First-principles data

Q: What does r2SCAN with HSE06's shift give for amorphous Si0.641C0.359:H (8 at.% H, 2.323 g/cm3) (remark: a learned potential made the glass; this method failed a lab check: refractive index)?
A: The refractive index at 633 nm is 3.097.

Task: estimate the r2SCAN with HSE06's shift result for amorphous B52H23N15Si10 at 2.345 g/cm³ (remark: a learned potential made the glass; this method failed a lab check: refractive index).
Answer: refractive index at 633 nm 2.759

Task: estimate the r2SCAN with HSE06's shift result for amorphous Sn-Al-Ga-In-O (cation ratio Sn:Al:Ga:In = 54:27:10:9) (remark: a learned potential made the glass).
Answer: refractive index at 633 nm 1.969

Task: estimate the r2SCAN with HSE06's shift result for amorphous Ge-doped In2O3 (22 cation % Ge) (remark: a learned potential made the glass).
Answer: refractive index at 633 nm 2.049

Q: What does r2SCAN with HSE06's shift give for amorphous Zn-In-Sn-Ga-O (cation ratio Zn:In:Sn:Ga = 57:29:9:5) (remark: a learned potential made the glass)?
A: The refractive index at 633 nm is 2.123.

Q: What does r2SCAN with HSE06's shift give for amorphous ZTO (Zn:Sn = 63:37) (remark: a learned potential made the glass)?
A: The refractive index at 633 nm is 2.093.

Task: estimate the r2SCAN with HSE06's shift result for amorphous Si0.742N0.258:H (7 at.% H, 2.191 g/cm3) (remark: a learned potential made the glass; this method failed a lab check: refractive index).
Answer: refractive index at 633 nm 3.395

Task: estimate the r2SCAN with HSE06's shift result for amorphous SiN1.083 (2.686 g/cm3) (remark: a learned potential made the glass; this method failed a lab check: refractive index).
Answer: refractive index at 633 nm 2.200